Computed values

According to our DFT code (r²SCAN), ⅓ CN + ⅓ H + ⅓ SiH3 on the C face of 3C-SiC(111) at +0.8% strain has an electron affinity of 5.82 eV.
At the VASP (HSE06) level, ⅓ CH3 + ⅓ H + ⅓ SH on Si(111) at +1% strain shows an electron affinity of 3.79 eV.